| Compound | Space group | Method | Result | experiment |
|---|---|---|---|---|
| IrVO4 | I41md, tetragonal | r²SCAN | theoretical density 8.27 g/cm³; decomposition energy ΔEd (compound minus competing phases) 32 meV atom⁻¹; energy of cohesion 5.63 eV per atom | - |
| LiCu2IO6 | C2/m, monoclinic | r²SCAN | theoretical density 4.59 g/cm³; energy of cohesion 3.49 eV per atom | - |
| IrAsP | P21/c, monoclinic | r²SCAN | theoretical density 10.02 g/cm³; decomposition energy ΔEd (compound minus competing phases) -26 meV atom⁻¹; energy of cohesion 5.18 eV per atom | - |
| KNa2Cu3As2 | R-3m, rhombohedral | r²SCAN | theoretical density 4.29 g/cm³; decomposition energy ΔEd (compound minus competing phases) -29 meV atom⁻¹; energy of cohesion 2.97 eV per atom | - |
| Y2PdTe2 | P-4m2, tetragonal | r²SCAN+rVV10 | theoretical density 6.97 g/cm³; energy of cohesion 4.88 eV per atom; density of states at the Fermi level 0.513 per eV per atom | - |
| CeTh2O6 | P-3m1, trigonal | GGA-PBEsol | theoretical density 9.28 g/cm³ | - |
| KTcO(PO4) | Cm, monoclinic | r²SCAN | theoretical density 3.43 g/cm³; energy of cohesion 5.16 eV per atom | - |
| KRu2P2 | I4/mmm, tetragonal | r²SCAN | theoretical density 4.98 g/cm³; decomposition energy ΔEd (compound minus competing phases) -82 meV atom⁻¹; energy of cohesion 4.78 eV per atom; density of states at the Fermi level 0.43 per eV per atom | - |
| TiNiP | Pnma | r²SCAN+rVV10 | theoretical density 6.23 g/cm³; decomposition energy ΔEd (compound minus competing phases) -114 meV atom⁻¹; energy of cohesion 5.61 eV per atom; density of states at the Fermi level 0.62 per eV per atom | - |
| NbVAs | P-62m, hexagonal | r²SCAN | theoretical density 8.01 g/cm³; decomposition energy ΔEd (compound minus competing phases) 30 meV atom⁻¹; energy of cohesion 5.27 eV per atom; density of states at the Fermi level 0.49 per eV per atom | - |
| LaNi2Sb2 | P4/nmm, tetragonal | r²SCAN | theoretical density 8.18 g/cm³; decomposition energy ΔEd (compound minus competing phases) -23 meV atom⁻¹; energy of cohesion 4.39 eV per atom; density of states at the Fermi level 0.42 per eV per atom | - |
| tetradymite-type Hf2PTe2 | R-3m, rhombohedral | r²SCAN+D4 | theoretical density 8.53 g/cm³; decomposition energy ΔEd (compound minus competing phases) -4 meV atom⁻¹; density of states at the Fermi level 0.29 per eV per atom | - |
| hexagonal trilithium phosphide | - | r²SCAN+rVV10 | theoretical density 1.48 g/cm³; decomposition energy ΔEd (compound minus competing phases) -111 meV atom⁻¹; energy of cohesion 2.89 eV per atom | density 1.43 g/cm³ (Na3As type, 298 K) |
| ThRuSi3 | I4mm | r²SCAN | theoretical density 7.83 g/cm³; decomposition energy ΔEd (compound minus competing phases) -30 meV atom⁻¹; energy of cohesion 6.00 eV per atom; density of states at the Fermi level 0.32 per eV per atom | - |
| V2OF5 | P1, triclinic | r²SCAN+rVV10 | theoretical density 3.70 g/cm³; decomposition energy ΔEd (compound minus competing phases) -4 meV atom⁻¹; energy of cohesion 5.33 eV per atom | - |
| melilite-type Y2Be2GeO7 | - | r²SCAN | theoretical density 4.83 g/cm³; decomposition energy ΔEd (compound minus competing phases) -20 meV atom⁻¹; energy of cohesion 6.43 eV per atom | - |